Computed values

r2SCAN predicts that HfSi [P63/mmc] has a unit cell volume (4 atoms) of 95.03 Å³ and a volume per atom of 23.76 Å³.

r2SCAN gives YAsS [Pnma] a unit cell volume (Z = 4) of 250.2 Å³ and a volume per atom of 20.85 Å³.

HSE06 gives LiCuSc2Se4 [I-42m] a unit cell volume of 406.8 Å³, a number of atoms in the cell of 16 and a volume per atom of 25.42 Å³.

r²SCAN+U gives Fe2V4O13 [P-4] a unit cell volume of 408.9 Å³ and a number of formula units Z of 1.

r²SCAN+D3(BJ) gives TiF2 [R3m] a unit cell volume (hexagonal axes) of 102.3 Å³ and a number of formula units Z of 3.

RPBE predicts that zinc blende SnC [F-43m] has a unit cell volume (Z = 4) of 137.0 Å³.

PBE gives Sr2TiSnO6 [P4/mmm] a unit cell volume (Z = 1) of 130.5 Å³ and a volume per atom of 13.05 Å³.

SG4 predicts that ZrTa2C2 [Immm] has a unit cell volume of 136.8 Å³ and a number of formula units Z of 2.

SevenNet-0 (machine-learned potential) predicts that TlAuSnF6 [P3m1] has a unit cell volume (9 atoms) of 148.9 Å³ and a volume per atom of 16.55 Å³.

MACE-MPA-0 (machine-learned potential) predicts that TaNiSi [F-43m] has a unit cell volume (Z = 4) of 178.9 Å³.

PET-OMAD-S (machine-learned potential) gives Ti2Ga [I4/mmm] a unit cell volume (Z = 2) of 94.90 Å³ and a volume per atom of 15.82 Å³.

rVV10 gives C6Cl6 [P2_1/c] a unit cell volume (Z = 2) of 442.1 Å³.